Compound & Space group & Method & Result \\
\hline
monoclinic Na2CoSn5 & #5 & DFT-r2SCAN & conventional cell volume 833.0 Å³; number of formula units Z 4; volume per atom 26.03 Å³ \\
Ba2LuWO6 & Fm-3m & DFT-r2SCAN & unit cell volume (Z = 4) 580.4 Å³; volume per atom 14.51 Å³ \\
zinc telluride & P6$_{4}$22, no. 181 & r²SCAN+rVV10 & unit cell volume (Z = 3) 152.9 Å³; volume per atom 25.48 Å³ \\
TaMoAu & Cmmm & DFT-r2SCAN & volume of the unit cell 201.2 Å³; number of atoms in the cell 12; volume per atom 16.77 Å³ \\
B$_{2}$O$_{6}$V$_{3}$ & P$\bar{3}$1c, no. 163 & DFT-HSE06 & conventional cell volume (22 atoms) 212.7 Å³ \\
BaCu3O4 & Cmmm & BEEF-vdW & unit-cell volume (16 atoms) 252.4 Å³ \\
copper zinc silicon sulfide & Pmn2$_{1}$, no. 31 & vdW-DF-cx & cell volume 284.6 Å³; number of formula units Z 2 \\
ScAgSSe & R3m & DFT-r2SCAN & volume of the conventional unit cell (hexagonal axes) 268.7 Å³; number of formula units Z 3; volume per atom 22.39 Å³ \\
CdI$_{3}$Li & C2/m, no. 12 & rev-vdW-DF2 & cell volume V 734.7 Å³; number of formula units Z 4 \\
F$_{8}$Pb$_{2}$W & P$\bar{1}$, no. 2 & r²SCAN+U+rVV10 & cell volume (11 atoms) 157.0 Å³ \\
CoNi$_{3}$Pd$_{3}$ & Imm2, no. 44 & EAM (force field) & volume of the unit cell (Z = 2) 179.8 Å³; volume per atom 12.84 Å³ \\
triclinic CuWO4 & P-1 & DFT-PBEsol & unit cell volume 133.1 Å³; number of formula units Z 2 \\
AgMn$_{2}$Se$_{4}$Sn & I$\bar{4}$2m, no. 121 & DFT-r2SCAN & volume of the conventional unit cell 434.3 Å³; number of formula units Z 2 \\
CdMg$_{5}$O$_{6}$ & Cm, no. 8 & DFT-PBEsol & unit-cell volume 301.4 Å³; number of atoms in the cell 24 \\
OsSe$_{6}$ & P$\bar{3}$m1, no. 164 & r²SCAN+rVV10 & unit cell volume (7 atoms) 191.0 Å³ \\
FeO$_{8}$RbTe$_{2}$ & C2/m, no. 12 & r²SCAN+U & unit cell volume 403.2 Å³; number of atoms in the cell 24 \\
Ge$_{2}$Si$_{7}$Sn & R3m, no. 160 & GFN1-xTB (tight binding) & unit-cell volume (hexagonal axes) 698.1 Å³; number of atoms in the cell 30; volume per atom 23.27 Å³ \\
CaMo2O5 & P21/m & DFT-PBEsol & unit-cell volume 203.8 Å³; number of atoms in the cell 16 \\
C16H12Cu2HgI4N2S & C2/c & r²SCAN+rVV10 & volume of the conventional unit cell 2210 Å³; number of formula units Z 4; volume per atom 14.54 Å³ \\
O$_{3}$Rb$_{4}$Zn & P$\bar{1}$, no. 2 & DFT-PBE & unit cell volume (16 atoms) 389.0 Å³ \\
Hg$_{3}$S$_{4}$Zn & Amm2, no. 38 & PET-OMAD-S (machine-learned potential) & cell volume V 378.5 Å³; number of formula units Z 2 \\
IrTiV$_{2}$ & P4$_{2}$/mmc, no. 131 & DFT-PBEsol & volume of the conventional unit cell 110.5 Å³; number of atoms in the cell 8 \\
AsC$_{2}$Hf$_{4}$Sn & P$\bar{6}$m2, no. 187 & r²SCAN-L & conventional cell volume (8 atoms) 133.0 Å³; volume per atom 16.62 Å³ \\
rock-salt zirconium nitride & Fm$\bar{3}$m, no. 225 & RPBE+SOC & conventional cell volume 98.51 Å³; number of formula units Z 4 \\